| Formula | Space group | Functional | Static refractive index n(0) | ε$_∞$ | Real refractive index (589 nm) | Long-wavelength birefringence | Double refraction for 589 nm light | Abbe number (ν$_d$) |
|---|---|---|---|---|---|---|---|---|
| Sr$_2$Sn(OH)$_8$ | P2$_1$/c, no. 14 | r²SCAN+rVV10 shifted to the HSE06 gap | 1.64 | 2.67 | 1.65 | 0.027 | 0.029 | 61 |